Computed values

[GGA-PBEsol] Ag2ZnSiSe2S2 in C2, No. 5: unit-cell volume = 347.4 Å³, number of formula units Z = 2
[SevenNet-l3i5 (machine-learned potential)] Lu2VCrO6 in P4/mmm, No. 123: unit-cell volume = 114.4 Å³, number of atoms in the cell = 10, volume per atom = 11.44 Å³
[GGA-PBEsol] ZnGaAl in F-43m, No. 216: volume of the conventional unit cell (Z = 4) = 209.7 Å³
[r²SCAN0] SiO2 in I-43m, No. 217: volume of the conventional unit cell = 675.4 Å³, number of formula units Z = 12
[optB88-vdW] OsS2 in P42/mnm, No. 136: volume of the unit cell = 107.0 Å³, number of formula units Z = 2
[GGA-PBEsol] Cd2Hg2ZnS5 in Imm2, No. 44: unit cell volume = 476.7 Å³, number of formula units Z = 2
[r²SCAN] Pt2O3 in R-3m, No. 166: cell volume V (hexagonal axes, 30 atoms) = 378.6 Å³
[r²SCAN] Ti2InC in R-3m: volume of the conventional unit cell (hexagonal axes, 12 atoms) = 180.5 Å³